Computed values

When NbRuPtAl [P4mm] is calculated with PET-MAD-S 1.6 (machine-learned potential), the lowest optical phonon at the zone centre (negative if imaginary) is 94.71 cm⁻¹. When tetragonal BPSe4 [I-4] is calculated with DFT (PBEsol), the lowest optical phonon at the zone centre (negative if imaginary) is 71.13 cm⁻¹, the mean electronic relative permittivity is 8.502 and the long-wavelength refractive index (mean over directions) is 2.916. When MoSTe [R3m] is calculated with optB88-vdW, the lowest optical phonon at the zone centre (negative if imaginary) is 155.4 cm⁻¹. When tetragonal SrGe4 [I4/mmm] is calculated with r2SCAN meta-GGA, the lowest optical phonon at the zone centre (negative if imaginary) is 73.17 cm⁻¹. When zinc blende ZnSe [F-43m] (+2% (111) biaxial strain, out-of-plane dimension fixed) is calculated with PET-OMat-S+D3(BJ) (machine-learned potential), the lowest optical phonon at the zone centre (negative if imaginary) is 193.7 cm⁻¹. When hexagonal RuWHfC [P-6m2] is calculated with PET-MAD-S 1.6 (machine-learned potential), the lowest optical phonon at the zone centre (negative if imaginary) is 38.49 cm⁻¹. We ran Tersoff (force field) on zinc blende Si0.5Ge0.5 [F-43m] (biaxial ε∥ = -0.8%, (001) plane) and found that its lowest optical phonon at the zone centre (negative if imaginary) is 447.3 cm⁻¹. When hexagonal WZrC2 [P-6m2] is calculated with PET-OMat-S (machine-learned potential), the lowest optical phonon at the zone centre (negative if imaginary) is 138.9 cm⁻¹. When antifluorite Li2Te (P = 3 GPa) is calculated with DFT (PBEsol), the lowest optical phonon at the zone centre (negative if imaginary) is 302.1 cm⁻¹, the mean lattice thermal conductivity at 300 K is 13.30 W/(m K) and the mean lattice thermal conductivity at 300 K with a single isotope of each element is 14.69 W/(m K). We ran DFT (PBEsol) on trigonal NbHfN [P3m1] and found that its lowest optical phonon at the zone centre (negative if imaginary) is 128.3 cm⁻¹, its resistivity from phonons at 300 K (in the basal plane) is 39.07 μΩ cm, its resistivity from phonons at 300 K (along c) is 26.28 μΩ cm, its electron-phonon coupling constant λ is 0.217 and its electrons' mean free path at 300 K is 10.19 nm. When wurtzite CdTe [P63mc] (at 1.5 GPa) is calculated with DFT (PBEsol), the lowest optical phonon at the zone centre (negative if imaginary) is 25.30 cm⁻¹. When tetragonal SnNaSi [P4/nmm] is calculated with r2SCAN meta-GGA, the lowest optical phonon at the zone centre (negative if imaginary) is 58.69 cm⁻¹. When LuRh2InBi [I4mm] is calculated with PET-OMat-S (machine-learned potential), the lowest optical phonon at the zone centre (negative if imaginary) is 59.05 cm⁻¹. We ran DFT-LDA on NaScS2 [R-3m] and found that its lowest optical phonon at the zone centre (negative if imaginary) is 152.3 cm⁻¹. When rhombohedral SrCAs2 [R-3m] is calculated with PET-OMat-S (machine-learned potential), the lowest optical phonon at the zone centre (negative if imaginary) is 62.39 cm⁻¹. When alpha-B [R-3m] is calculated with DFT (PBEsol), the lowest optical phonon at the zone centre (negative if imaginary) is 488.7 cm⁻¹, the mean lattice thermal conductivity at 300 K is 115.5 W/(m K), the lattice thermal conductivity across the c axis at 300 K is 89.58 W/(m K), the lattice thermal conductivity along the c axis at 300 K is 167.3 W/(m K) and the mean lattice thermal conductivity at 300 K with a single isotope of each element is 135.1 W/(m K). Experimentally, B (rhombohedral, R-3m) has a thermal conductivity of 27 W/(m K) (298 K). Experimentally, B (β-B, R-3m) has a thermal conductivity of 27 W/(m K). Experimentally, B (β-rhombohedral, R-3m) has a thermal conductivity of 27.4 W/(m K) (298 K).